First-principles data

ScHf₃Zr₃N₈ (R3̄m); r2SCAN; plasma frequency 5.32 eV; rms Fermi velocity 9.46 ×10⁵ m/s; resistivity times mean free path 17.0 ×10⁻¹⁶ Ω m²; lowest plasma frequency 5.28 eV; highest plasma frequency 5.35 eV; resistivity times mean free path along best axis 16.9 ×10⁻¹⁶ Ω m²
Ca₂AgAl₆ (C2/m); r2SCAN; plasma frequency 4.63 eV; rms Fermi velocity 6.95 ×10⁵ m/s; resistivity times mean free path 17.0 ×10⁻¹⁶ Ω m²; lowest plasma frequency 4.19 eV; highest plasma frequency 5.13 eV; resistivity times mean free path along best axis 14.9 ×10⁻¹⁶ Ω m²
Hf₂Mo₂C₃ (C2/m); r2SCAN; plasma frequency 4.16 eV; rms Fermi velocity 4.65 ×10⁵ m/s; resistivity times mean free path 14.1 ×10⁻¹⁶ Ω m²; lowest plasma frequency 3.21 eV; highest plasma frequency 4.91 eV; resistivity times mean free path along best axis 10.2 ×10⁻¹⁶ Ω m²
Mg₂ZrCo₉ (R3̄m); r2SCAN; plasma frequency 3.84 eV; rms Fermi velocity 2.80 ×10⁵ m/s; resistivity times mean free path 11.9 ×10⁻¹⁶ Ω m²; lowest plasma frequency 3.72 eV; highest plasma frequency 3.91 eV; resistivity times mean free path along best axis 11.3 ×10⁻¹⁶ Ω m²
VFeCoSn (F-43m); r2SCAN; plasma frequency 2.72 eV; rms Fermi velocity 2.87 ×10⁵ m/s; resistivity times mean free path 21.3 ×10⁻¹⁶ Ω m²; spin polarisation of current 71 %
Ca₃Pd₂Ge₄ (C2/m); r2SCAN; plasma frequency 3.34 eV; rms Fermi velocity 4.61 ×10⁵ m/s; resistivity times mean free path 22.3 ×10⁻¹⁶ Ω m²; lowest plasma frequency 2.38 eV; highest plasma frequency 4.27 eV; resistivity times mean free path along best axis 15.0 ×10⁻¹⁶ Ω m²
AgAl (P6̄m2); r2SCAN; plasma frequency 6.63 eV; rms Fermi velocity 11.3 ×10⁵ m/s; resistivity times mean free path 13.4 ×10⁻¹⁶ Ω m²; lowest plasma frequency 6.54 eV; highest plasma frequency 6.82 eV; resistivity times mean free path along best axis 12.5 ×10⁻¹⁶ Ω m²
Ti₄Nb₂Bi (C2); r2SCAN; plasma frequency 1.53 eV; rms Fermi velocity 1.30 ×10⁵ m/s; resistivity times mean free path 30.1 ×10⁻¹⁶ Ω m²; lowest plasma frequency 1.37 eV; highest plasma frequency 1.72 eV; resistivity times mean free path along best axis 24.7 ×10⁻¹⁶ Ω m²
CsTi₅Te₈ (C2/m); r2SCAN+rVV10; plasma frequency 0.97 eV; rms Fermi velocity 1.65 ×10⁵ m/s; resistivity times mean free path 94.0 ×10⁻¹⁶ Ω m²; lowest plasma frequency 0.71 eV; highest plasma frequency 1.31 eV; resistivity times mean free path along best axis 55.3 ×10⁻¹⁶ Ω m²
Pd₃PtSb₂ (Cmc2₁); r2SCAN; plasma frequency 3.00 eV; rms Fermi velocity 5.22 ×10⁵ m/s; resistivity times mean free path 29.9 ×10⁻¹⁶ Ω m²; lowest plasma frequency 2.87 eV; highest plasma frequency 3.17 eV; resistivity times mean free path along best axis 27.9 ×10⁻¹⁶ Ω m²
Nd₂Zn₁₇ (R3̄m); r2SCAN; plasma frequency 4.14 eV; rms Fermi velocity 7.27 ×10⁵ m/s; resistivity times mean free path 21.7 ×10⁻¹⁶ Ω m²; lowest plasma frequency 4.09 eV; highest plasma frequency 4.24 eV; resistivity times mean free path along best axis 21.3 ×10⁻¹⁶ Ω m²
Rh₂SiAs (Pmc2₁); r2SCAN; plasma frequency 3.73 eV; rms Fermi velocity 7.18 ×10⁵ m/s; resistivity times mean free path 25.6 ×10⁻¹⁶ Ω m²; lowest plasma frequency 2.79 eV; highest plasma frequency 4.86 eV; resistivity times mean free path along best axis 15.0 ×10⁻¹⁶ Ω m²
MgZr2Cu3 (P-3m1); r2SCAN; plasma frequency 2.45 eV; rms Fermi velocity 2.68 ×10⁵ m/s; resistivity times mean free path 23.4 ×10⁻¹⁶ Ω m²; lowest plasma frequency 2.31 eV; highest plasma frequency 2.70 eV; resistivity times mean free path along best axis 20.1 ×10⁻¹⁶ Ω m²
BaSr₂In₂Sb₄ (C2/m); r2SCAN+rVV10; plasma frequency 1.04 eV; rms Fermi velocity 3.99 ×10⁵ m/s; resistivity times mean free path 194 ×10⁻¹⁶ Ω m²; lowest plasma frequency 0.60 eV; highest plasma frequency 1.22 eV; resistivity times mean free path along best axis 133 ×10⁻¹⁶ Ω m²
L10 PdAu; r2SCAN; plasma frequency 6.59 eV; rms Fermi velocity 7.61 ×10⁵ m/s; resistivity times mean free path 9.62 ×10⁻¹⁶ Ω m²; lowest plasma frequency 6.16 eV; highest plasma frequency 6.80 eV; resistivity times mean free path along best axis 8.57 ×10⁻¹⁶ Ω m²
CaCoCuGe₂ (I4̄m2); r2SCAN; plasma frequency 3.01 eV; rms Fermi velocity 3.52 ×10⁵ m/s; resistivity times mean free path 20.7 ×10⁻¹⁶ Ω m²; lowest plasma frequency 2.84 eV; highest plasma frequency 3.33 eV; resistivity times mean free path along best axis 18.3 ×10⁻¹⁶ Ω m²
Cu₂AgAu₂ (P4/mbm); r2SCAN; plasma frequency 6.46 eV; rms Fermi velocity 9.43 ×10⁵ m/s; resistivity times mean free path 11.6 ×10⁻¹⁶ Ω m²; lowest plasma frequency 5.86 eV; highest plasma frequency 7.53 eV; resistivity times mean free path along best axis 7.77 ×10⁻¹⁶ Ω m²
Sc₅Ir₄Sn (P4/mmm); r2SCAN; plasma frequency 3.70 eV; rms Fermi velocity 6.33 ×10⁵ m/s; resistivity times mean free path 24.0 ×10⁻¹⁶ Ω m²; lowest plasma frequency 3.53 eV; highest plasma frequency 3.78 eV; resistivity times mean free path along best axis 22.9 ×10⁻¹⁶ Ω m²
Y6GeC2S3 (C2/m); r2SCAN; plasma frequency 1.78 eV; rms Fermi velocity 4.85 ×10⁵ m/s; resistivity times mean free path 79.8 ×10⁻¹⁶ Ω m²; lowest plasma frequency 1.59 eV; highest plasma frequency 2.06 eV; resistivity times mean free path along best axis 55.3 ×10⁻¹⁶ Ω m²
Hf₆ZnBi₂ (P6̄2m); r2SCAN; plasma frequency 2.72 eV; rms Fermi velocity 3.93 ×10⁵ m/s; resistivity times mean free path 26.3 ×10⁻¹⁶ Ω m²; lowest plasma frequency 1.72 eV; highest plasma frequency 4.03 eV; resistivity times mean free path along best axis 11.8 ×10⁻¹⁶ Ω m²
Ba2MgAg6Ga (R-3m); r2SCAN; plasma frequency 3.36 eV; rms Fermi velocity 4.84 ×10⁵ m/s; resistivity times mean free path 22.4 ×10⁻¹⁶ Ω m²; lowest plasma frequency 2.78 eV; highest plasma frequency 3.62 eV; resistivity times mean free path along best axis 19.7 ×10⁻¹⁶ Ω m²
SrCo₂Zn₃ (P6/mmm); r2SCAN; plasma frequency 3.18 eV; rms Fermi velocity 4.45 ×10⁵ m/s; resistivity times mean free path 25.0 ×10⁻¹⁶ Ω m²; lowest plasma frequency 1.91 eV; highest plasma frequency 4.80 eV; resistivity times mean free path along best axis 11.6 ×10⁻¹⁶ Ω m²
Ti₂TaZn₂ (I4/mmm); r2SCAN; plasma frequency 4.05 eV; rms Fermi velocity 3.92 ×10⁵ m/s; resistivity times mean free path 13.1 ×10⁻¹⁶ Ω m²; lowest plasma frequency 2.46 eV; highest plasma frequency 4.64 eV; resistivity times mean free path along best axis 9.93 ×10⁻¹⁶ Ω m²
Y₄PdPSe₂ (P2/m); r2SCAN; plasma frequency 2.60 eV; rms Fermi velocity 3.42 ×10⁵ m/s; resistivity times mean free path 26.0 ×10⁻¹⁶ Ω m²; lowest plasma frequency 1.97 eV; highest plasma frequency 2.88 eV; resistivity times mean free path along best axis 21.3 ×10⁻¹⁶ Ω m²
Cr₂C (P3̄1m); r2SCAN; plasma frequency 0.98 eV; rms Fermi velocity 1.31 ×10⁵ m/s; resistivity times mean free path 72.4 ×10⁻¹⁶ Ω m²; lowest plasma frequency 0.93 eV; highest plasma frequency 1.00 eV; resistivity times mean free path along best axis 71.1 ×10⁻¹⁶ Ω m²
NbPd5Zn4 (P4/mmm); r2SCAN; plasma frequency 5.38 eV; rms Fermi velocity 6.72 ×10⁵ m/s; resistivity times mean free path 12.3 ×10⁻¹⁶ Ω m²; lowest plasma frequency 5.24 eV; highest plasma frequency 5.65 eV; resistivity times mean free path along best axis 12.0 ×10⁻¹⁶ Ω m²
Sr2Ag3Al4Si (P-4m2); r2SCAN; plasma frequency 4.78 eV; rms Fermi velocity 6.68 ×10⁵ m/s; resistivity times mean free path 15.2 ×10⁻¹⁶ Ω m²; lowest plasma frequency 3.36 eV; highest plasma frequency 5.35 eV; resistivity times mean free path along best axis 12.3 ×10⁻¹⁶ Ω m²
Cr₂VTe₄ (C2/m); r2SCAN; plasma frequency 1.51 eV; rms Fermi velocity 2.66 ×10⁵ m/s; resistivity times mean free path 62.3 ×10⁻¹⁶ Ω m²; lowest plasma frequency 1.08 eV; highest plasma frequency 1.71 eV; resistivity times mean free path along best axis 51.3 ×10⁻¹⁶ Ω m²
HfTi₅Pd₆ (Cmmm); r2SCAN; plasma frequency 4.75 eV; rms Fermi velocity 4.15 ×10⁵ m/s; resistivity times mean free path 9.61 ×10⁻¹⁶ Ω m²; lowest plasma frequency 4.23 eV; highest plasma frequency 5.51 eV; resistivity times mean free path along best axis 7.49 ×10⁻¹⁶ Ω m²
Ca₂Zn₅Al₃ (Ibam); r2SCAN; plasma frequency 5.62 eV; rms Fermi velocity 7.99 ×10⁵ m/s; resistivity times mean free path 13.0 ×10⁻¹⁶ Ω m²; lowest plasma frequency 5.35 eV; highest plasma frequency 6.06 eV; resistivity times mean free path along best axis 11.8 ×10⁻¹⁶ Ω m²
CaYPtCu (Amm2); r2SCAN; plasma frequency 4.04 eV; rms Fermi velocity 4.45 ×10⁵ m/s; resistivity times mean free path 15.1 ×10⁻¹⁶ Ω m²; lowest plasma frequency 3.30 eV; highest plasma frequency 4.62 eV; resistivity times mean free path along best axis 13.2 ×10⁻¹⁶ Ω m²